Computed values

When Cu2HgTiTe4 (P-42m) (temperature: 900, bands: hse06, carriers: electrons, doping: 19) is calculated with r2SCAN's bands fitted to HSE06's (with spin-orbit coupling), the band gap of the bands used, in HSE06 with spin-orbit coupling is 1.39 eV.
We ran r2SCAN's bands fitted to HSE06's (with spin-orbit coupling) on Y2Sc2Te3Se2S2 (P2/m) and found that its band gap of the bands used, in HSE06 with spin-orbit coupling is 0.47 eV.